monoclinic Rb3FeO3 (C2/m) | DFT (r2SCAN) | unit cell volume 560.6 Å³ | number of formula units Z 4
tetragonal MoAgGa2 (P4/mmm) | SCAN | unit cell volume (4 atoms) 60.60 Å³
tetragonal NaLiSc2Te4 (I-4) | PET-OMat-S (machine-learned potential) | unit cell volume (16 atoms) 591.6 Å³
Sn3Ge4C (P3m1) | PET-OMAD-S (machine-learned potential) | unit cell volume (8 atoms) 189.5 Å³
cubic LaMn3Ga4O12 (Im-3) | r²SCAN+U | unit cell volume (Z = 2) 407.6 Å³ | volume per atom 10.19 Å³
rhombohedral RbPrO2 (R-3m) | DFT (r2SCAN) | unit cell volume (hexagonal axes, Z = 3) 231.5 Å³
rhombohedral Li2HfCl6 (lithium hafnium chloride) (R-3) | optB88-vdW | unit cell volume (hexagonal axes, Z = 3) 596.8 Å³ | volume per atom 22.10 Å³
Sc2Ir4SnGe (P4/nmm) | HISS | unit cell volume 248.2 Å³ | number of formula units Z 2 | volume per atom 15.51 Å³
trigonal NbTaCN (P31m) | DFT-PBEsol | unit cell volume (Z = 3) 139.2 Å³
orthorhombic NbW (Amm2) | DFT-PBEsol | unit cell volume (Z = 8) 262.8 Å³
rock-salt quicklime (Fm-3m) | DFT (LDA) | unit cell volume 104.5 Å³ | number of formula units Z 4 | volume per atom 13.07 Å³
BiSb3Se2Te4 (Imm2) | DFT-PBEsol | unit cell volume 584.8 Å³ | number of atoms in the cell 20
orthorhombic MgIn2S4 (magnesium indium sulfide) (Imma) | DFT (r2SCAN) | unit cell volume (28 atoms) 623.0 Å³
orthorhombic HfTaNb (Imma) | hybrid DFT (HSE06) | unit cell volume 238.2 Å³ | number of atoms in the cell 12
AlZrTaC3 (C2/c) | DFT-PBE | unit cell volume (24 atoms) 274.7 Å³
cubic LaO (lanthanum monoxide) (Fm-3m) | DFT-PBEsol | unit cell volume (Z = 4) 132.0 Å³ | volume per atom 16.50 Å³
cubic NbCu (Pm-3m) | PET-OMAD-S (machine-learned potential) | unit cell volume 29.52 Å³ | number of formula units Z 1
rhombohedral IrAl3 (R-3m) | PET-OMat-S (machine-learned potential) | unit cell volume (hexagonal axes, Z = 3) 185.8 Å³ | volume per atom 15.48 Å³
tetragonal Sc2Hf3N5 (I4/mmm) | DFT (r2SCAN) | unit cell volume (Z = 2) 229.4 Å³ | volume per atom 11.47 Å³
Hg4MgSeTe4 (I-4) | DFT-PBEsol | unit cell volume 649.4 Å³ | number of formula units Z 2
L12-ordered CuAu3 | DFT (LDA) | unit cell volume (4 atoms) 61.40 Å³ | volume per atom 15.35 Å³
ReW2O9 (P-3m1) | MACE-MPA-0 (machine-learned potential) | unit cell volume 169.5 Å³ | number of atoms in the cell 12
KPbVO4 (Pnma) | PBE+U | unit cell volume 484.4 Å³ | number of atoms in the cell 28 | volume per atom 17.30 Å³
rhombohedral MgZrO3 (magnesium zirconate) (R-3) | DFT (r2SCAN) | unit cell volume (hexagonal axes, 30 atoms) 348.3 Å³ | volume per atom 11.61 Å³